{"compound": "Rh₃Cu₄", "space_group": "I4/mmm", "method": "r2SCAN meta-GGA", "unit cell volume [Å³]": 175.6, "number of atoms in the cell": 14}
{"compound": "Mg2ZnO3", "space_group": "Cmc21", "method": "AM05", "unit cell volume [Å³]": 286.7, "number of atoms in the cell": 24}
{"compound": "L21 HoCu₂In", "method": "r2SCAN meta-GGA", "unit cell volume (Z = 4) [Å³]": 281.1}
{"compound": "MgHg₄STe₄", "space_group": "Imm2", "method": "HSE06 hybrid DFT", "unit cell volume [Å³]": 653.1, "number of formula units Z": 2}
{"compound": "Pt8Pd", "space_group": "I4/mmm", "method": "PET-MAD-S 1.6 (machine-learned potential)", "unit cell volume [Å³]": 276.5, "number of atoms in the cell": 18, "volume per atom [Å³]": 15.36}
{"compound": "Sc3Ge", "space_group": "Pbcm", "method": "r2SCAN meta-GGA", "unit cell volume (32 atoms) [Å³]": 705.9}
{"compound": "Ti₄Co₃NiSi₄", "space_group": "Pm", "method": "PET-OMat-S (machine-learned potential)", "unit cell volume [Å³]": 156.9, "number of formula units Z": 1}
{"compound": "Tl₅CoF₈", "space_group": "R3̄m", "method": "PBE+U", "unit cell volume (hexagonal axes) [Å³]": 947.5, "number of atoms in the cell": 42}